vdW-DF-cx gives cubic Rh2Bi in No. 225 a cell volume V (12 atoms) of 238.7 Å³.